Simulation summary

Cs2RbF3 in No. 139
functional: r2SCAN meta-GGA
VB1–VB2 splitting: 0.00 eV

monoclinic ZrO2 in No. 14, lead on the zirconium site (Pb_Zr), in the growth regime where the defect forms most readily
functional: r2SCAN with HSE06 band edges
remark: further charges may be stable
formation energy at the VBM for charge state 0: 1.25 eV
formation energy at the VBM for charge state -1: 4.40 eV
formation energy at the VBM for charge state -2: 7.30 eV

MoO2 in Fm-3m
functional: r2SCAN+U
vibrational free energy F_vib at T = 50 K: 79 meV per atom
vibrational free energy F_vib at T = 100 K: 78 meV per atom
vibrational free energy F_vib at T = 200 K: 73 meV per atom
vibrational free energy F_vib at T = 298 K: 62 meV per atom
vibrational free energy F_vib at T = 600 K: -5 meV per atom
vibrational free energy F_vib at T = 1000 K: -148 meV per atom

RbUO3Cl in No. 11
functional: r2SCAN meta-GGA
shortest U–O distance: 1.81 Å
shortest Rb–O distance: 2.85 Å
shortest O–Cl distance: 2.96 Å

Sc2Se3 in R-3c
functional: the learned potential PET-MAD, at its own relaxed structure and not DFT's
mean atomic volume of the MLFF-optimized structure: 24.37 Å^3/atom
E_f (MLIP energies, MLIP-relaxed geometries): -1.941 eV atom⁻¹
energy relative to competing phases from a machine-learning potential at its own optimized geometries: 39 meV per atom

ScRhGa2 in No. 63
functional: r2SCAN meta-GGA
Sc 3d partial density of states at the Fermi level per eV per Sc atom: 0.85
Rh 4d partial density of states at the Fermi level per eV per Rh atom: 0.49
Ga 4s partial density of states at the Fermi level per eV per Ga atom: 0.037
Ga 4p partial density of states at the Fermi level per eV per Ga atom: 0.38

La2IrPt3Sb4 in P-4m2
functional: r2SCAN meta-GGA
plasma energy: 3.43 eV
root-mean-square Fermi velocity: 5.29 ×10⁵ m/s
figure of merit ρ0λ: 23.6 ×10⁻¹⁶ Ω m²
smallest principal plasma frequency: 2.64 eV
ωp,max: 3.76 eV
resistivity–mean free path product along the best axis: 19.3 ×10⁻¹⁶ Ω m²

K2MoS4 in No. 62
functional: r2SCAN+rVV10
u_rms(K) along a at 298 K: 0.160 Å
rms displacement of K along the b axis at 298 K: 0.184 Å
298 K rms displacement ⟨u_c²⟩^(1/2) of potassium atoms: 0.180 Å
u_rms(Mo) along a at 298 K: 0.126 Å
rms displacement of Mo along the b axis at 298 K: 0.122 Å
298 K rms displacement ⟨u_c²⟩^(1/2) of molybdenum atoms: 0.122 Å

HgCd3Te4 in No. 115
functional: HSE06 hybrid DFT
calculated VBM–CBM gap: 1.1 eV
experimental value: Cd0.75Hg0.25Te (alloy, F-43m): optical gap 1.03 eV (film, electrodeposited, annealed at 300 C, optical absorption)

B13C2 (0001) on a GdScO3 (110) substrate
functional: r2SCAN+rVV10
shortest film–substrate distance: 1.42 Å
interface dipole: 2.51 eV

YNb2Al4 in No. 139, (101) surface plane
functional: r2SCAN meta-GGA
vacuum work function: 4.5 eV

wolframite-type InVO4, calcium on the indium site (Ca_In), 1-in-4 replacement
functional: DFT (PBEsol)
total magnetization of the cell: 1 Bohr magnetons
maximum local spin moment: 0.130 Bohr magnetons

K2NaNpO5 in No. 71
functional: r2SCAN meta-GGA
volume per atom: 18 Å^3/atom

Ga3AsS3 in No. 8
functional: r2SCAN+rVV10
net magnetization: 0.0 Bohr magnetons per atom

Ba4TbPd3O12 in No. 12
functional: r2SCAN meta-GGA
shortest Pd–O distance: 1.95 Å
shortest Tb–O distance: 2.20 Å
shortest Ba–O distance: 2.79 Å

monoclinic LaTaO4 in P21/c, F on O's site, site 4e at 0.16 -0.01 0.14
functional: r2SCAN with HSE06 band edges
remark: further charges may be stable
zero-phonon energy for hole capture at a centre of charge 0: 4.82 eV

Pt5SnSi in No. 123
functional: r2SCAN meta-GGA
shear modulus G: 76.2 GPa
Young's modulus of elasticity: 205 GPa
Poisson ratio: 0.35
calculated density: 16.7 g cm⁻³
inverse volume compressibility: 224 GPa
elastic anisotropy (universal index): 0.53

La4Zr3O12 in No. 2, holes
functional: r2SCAN with spin–orbit coupling
remark: The holes are so heavy that they may hop rather than move in bands, which the calculation assumes
S at carrier concentration 1e+18 cm⁻³ and T = 900 K: 850 μV/K
S at carrier concentration 1e+19 cm⁻³ and T = 900 K: 651 μV/K
S at carrier concentration 1e+20 cm⁻³ and T = 900 K: 453 μV/K
S at carrier concentration 1e+21 cm⁻³ and T = 900 K: 255 μV/K

Y6AgGe2 in P-62m
functional: r2SCAN meta-GGA
number of 4p electrons per germanium atom in filled states: 3.3
Ge 4p-band center vs. EF (occupied states): -2.08 eV

In3UBr7 in No. 1
functional: r2SCAN+U
magnetization: 0.059 T

alpha-Bi2Mo3O12, hydrogen interstitial defect (H_i)
functional: r2SCAN with HSE06 band edges
zero-phonon energy for hole capture at a centre of charge 0: 2.87 eV
Franck–Condon relaxation energy on hole trapping by the 0 charge state: 0.93 eV
Eem (radiative h⁺ capture, initial charge 0): 1.94 eV
emission bandwidth at room temperature for hole capture by a center of charge 0: 0.64 eV

CaLaMn2O6 in No. 31
functional: HSE06 hybrid DFT
calculated band gap in one spin channel: 4.41 eV

CsCeP2S6 in No. 14
functional: r2SCAN+rVV10
compression modulus: 26 GPa

SrTcO3 in Pm-3m
functional: r2SCAN meta-GGA
enthalpy of formation: -2.4 eV atom⁻¹